Computed values

C4H2CdN2O2 (C2/c); r²SCAN+rVV10; hole mass (at 8° from [10−1]): 1.3 m_e; hole mass (at 19° from [101]): 9.8 m_e; hole mass (along b): 29 m_e
BaMnF6 (R-3m); r²SCAN+U; hole mass (in the ab plane): 3.7 m_e; hole mass (along c): 11 m_e
SnHg₂Se₄ (I4̄); r²SCAN+rVV10; hole mass (in the ab plane): 0.59 m_e; hole mass (along c): 0.65 m_e
Ra2PBr (R-3m); r²SCAN+rVV10; hole mass (in the ab plane): 5.1 m_e; hole mass (along c): 16 m_e
BiNaCl₄ (C2/c); r²SCAN+rVV10; hole mass (at 4° from the normal to the bc plane): 2.7 m_e; hole mass (along b): 4.0 m_e; hole mass (at 4° from c): 9.3 m_e
CmCl₃ (P6₃/m); DFT-r2SCAN; hole mass (in the ab plane): 4.4 m_e; hole mass (along c): 2.9 m_e
Fe₂TlCs₃Cl₈ (C2); r²SCAN+U+rVV10; hole mass (along a): 19 m_e
CrAlLa₂S₆ (P2₁/c); DFT-r2SCAN; hole mass (at 13° from the normal to the ab plane): 0.96 m_e; hole mass (along b): 2.9 m_e; hole mass (at 13° from a): 3.1 m_e
PtSrPoO₆ (P312); DFT-r2SCAN; hole mass (in the ab plane): 2.6 m_e; hole mass (along c): 3.5 m_e
Cu₂Cs₃Br₅ (Pnma); r²SCAN+rVV10; hole mass (along b): 28 m_e; hole mass (along a): 47 m_e
InLiRb₂P₂ (Ibam); r²SCAN+rVV10; hole mass (along a): 0.52 m_e; hole mass (along c): 0.83 m_e; hole mass (along b): 5.2 m_e
SmK₃Si₂O₇ (P6₃/mcm); DFT-r2SCAN; hole mass (in the ab plane): 1.7 m_e; hole mass (along c): 12 m_e
Cu₃Na₂RbAs₂ (R3̄m); DFT-r2SCAN; hole mass (in the ab plane): 0.38 m_e; hole mass (along c): 1.3 m_e
CrBaCsO₄ (P2₁/m); r²SCAN+U; hole mass (along b): 3.8 m_e; hole mass (along [101]): 21 m_e
RbKNaH3 (P21/m); DFT-r2SCAN; hole mass (along [101]): 2.4 m_e; hole mass (at 22° from [10−1]): 5.6 m_e; hole mass (along b): 6.8 m_e
Rb(H2S)(SH) (P-1); r²SCAN+rVV10; hole mass (at 18° from [111]): 2.3 m_e; hole mass (at 12° from [1−1−1]): 7.1 m_e; hole mass (at 19° from c): 7.9 m_e
Nd₄Si₂O₇Se₃ (I4₁/amd); DFT-r2SCAN; hole mass (in the ab plane): 1.3 m_e; hole mass (along c): 0.91 m_e
SiPN₃ (Cc); DFT-r2SCAN; hole mass (along b): 1.0 m_e; hole mass (along c): 2.8 m_e; hole mass (along a): 5.7 m_e
NdCsS₂ (R3̄m); r²SCAN+rVV10; hole mass (in the ab plane): 0.75 m_e; hole mass (along c): 3.9 m_e
Mo₂MgLa₄O₁₂ (P1̄); r²SCAN+U; hole mass (at 2° from [1−1−1]): 11 m_e
SnIn₂I₂Br₂ (C2/m); r²SCAN+rVV10; hole mass (at 2° from the normal to the bc plane): 0.38 m_e; hole mass (at 2° from c): 0.81 m_e; hole mass (along b): 0.86 m_e
ScKRb₂Br₆ (P2₁/c); r²SCAN+rVV10; hole mass (along b): 18 m_e; hole mass (at 2° from the normal to the bc plane): 24 m_e; hole mass (at 2° from c): 26 m_e
PbAg₂F₆ (P1̄); r²SCAN+rVV10; hole mass (along a): 0.58 m_e; hole mass (at 3° from the normal to the ab plane): 14 m_e
C10H16 (P-421c); r²SCAN+rVV10; hole mass (in the ab plane): 2.5 m_e; hole mass (along c): 7.3 m_e